First-principles data

CaNi₂Pt₃ (P6/mmm); r2SCAN; unit cell volume 98.34 Å³; number of atoms in the cell 6
rutile-type ZrO2 (P42/mnm); PBEsol; unit cell volume (6 atoms) 76.40 Å³; volume per atom 12.73 Å³
Ca2Pd3Cu (R-3m); r2SCAN; unit cell volume (hexagonal axes) 327.6 Å³; number of atoms in the cell 18; volume per atom 18.20 Å³
Ga₃AlBSb₅ (R3m); HSE06; unit cell volume (hexagonal axes) 803.3 Å³; number of formula units Z 3; volume per atom 26.78 Å³
Pb8Se3Te2S3 (P2/m); r2SCAN; unit cell volume (16 atoms) 478.1 Å³
GaAlO3 (R3m); SevenNet-0 (machine-learned potential); unit cell volume (hexagonal axes, 15 atoms) 148.0 Å³
AlGaN₂ (R3̄m); revPBE; unit cell volume (hexagonal axes) 111.6 Å³; number of formula units Z 3
SrGaF₆ (R3̄m); r2SCAN; unit cell volume (hexagonal axes) 303.4 Å³; number of formula units Z 3
CoAgZn₆ (P4/mmm); r2SCAN; unit cell volume 110.1 Å³; number of atoms in the cell 8
Rb7LiSi8 (Pa-3); r2SCAN; unit cell volume (64 atoms) 2168 Å³
CaPtHf₂O₆ (Cmmm); r²SCAN+rVV10; unit cell volume 255.6 Å³; number of atoms in the cell 20; volume per atom 12.78 Å³
TiSiC₂ (P3m1); LDA; unit cell volume (Z = 2) 91.48 Å³; volume per atom 11.44 Å³
Ga2TeSe (P63mc); LDA; unit cell volume (8 atoms) 209.7 Å³
BaCaZnP2 (Cmc21); r²SCAN+rVV10; unit cell volume (Z = 4) 490.3 Å³
LaMgIr2Si (P4/nmm); PBE; unit cell volume 194.0 Å³; number of atoms in the cell 10
ZnPt3O7 (Pnma); r²SCAN+U; unit cell volume (Z = 4) 517.0 Å³
HfNi₅ (Cmmm); r2SCAN; unit cell volume 142.7 Å³; number of formula units Z 2
BaSiN₂ (I4̄2d); BLYP; unit cell volume (16 atoms) 247.5 Å³
Nd2Fe2O3Se2 (I4/mmm); r2SCAN; unit cell volume 302.9 Å³; number of formula units Z 2
RbKZrTe₃ (C2/m); r²SCAN+rVV10; unit cell volume 862.8 Å³; number of atoms in the cell 24; volume per atom 35.95 Å³
Li₂TeIBr₅ (Cm); PET-OMat-S+D3(BJ) (machine-learned potential); unit cell volume 512.8 Å³; number of atoms in the cell 18
ScRhH₆ (R3̄m); PET-OMAD-S (machine-learned potential); unit cell volume (hexagonal axes, Z = 3) 170.8 Å³
Co₃PdNi₄ (C2/m); PET-OMat-S (machine-learned potential); unit cell volume (Z = 2) 183.0 Å³
Sc4GaSeS2 (P2/m); HSE06; unit cell volume 152.6 Å³; number of formula units Z 1; volume per atom 19.08 Å³
InSCl (P2₁/c); r²SCAN+rVV10; unit cell volume 293.6 Å³; number of formula units Z 4
Au₃Ag (C2/m); EAM (force field); unit cell volume (8 atoms) 134.6 Å³
orthorhombic silver niobate (Pbcm); r2SCAN; unit cell volume (Z = 8) 489.6 Å³
In₃Ga₂SbAs₄ (Cm); SCAN+rVV10; unit cell volume (20 atoms) 536.7 Å³
NiZrP₂ (P4/nmm); r2SCAN; unit cell volume (8 atoms) 115.8 Å³
Sc₄Pd₅Cu (P4/mmm); r2SCAN; unit cell volume (10 atoms) 168.6 Å³
TiPtS₂Te₂ (P1); rev-vdW-DF2 (remark: doubtful: it relaxed to a cell whose proportions differ from the given one's by over 8%); unit cell volume 133.5 Å³; number of formula units Z 1
Ca₂Au₃In₅ (Cmc2₁); r²SCAN+rVV10; unit cell volume 912.8 Å³; number of atoms in the cell 40